HSE06 gives NaCl-type gallium mononitride a magnetic moment of 0.00 μB per atom. r²SCAN predicts that ZnNi3O4 [Pm-3m] has a magnetic moment of 0.00 μB per atom. r2SCAN+U predicts that Mn(OH)F [Pmn2_1] has a magnetic moment of 0.00 μB per atom. r²SCAN predicts that GdScTl [P63/mmc] has a magnetic moment of 2.68 μB per atom. r2SCAN+U gives MnFeO2 [P4/mmm] a magnetic moment of 0.00 μB per atom. r2SCAN+rVV10 gives Si2B3O4S3 [C2/m] a magnetic moment of 0.00 μB per atom. r²SCAN predicts that colquiriite-type LiCaVF6 (remark: the magnetic order is undecided) has a magnetic moment of 0.22 μB per atom. PBE predicts that V2FeB6 [P6/mmm] has a magnetic moment of 0.00 μB per atom. r2SCAN+U+rVV10 gives Rb2LiMoCl6 [P-3m1] a magnetic moment of 0.00 μB per atom. r²SCAN gives CuScSnSe3 [Cmcm] a magnetic moment of 0.00 μB per atom. r²SCAN gives ThMnGe [P4/nmm] a magnetic moment of 0.00 μB per atom. r²SCAN predicts that Fe4Ni5Si3 [Imm2] has a magnetic moment of 1.03 μB per atom.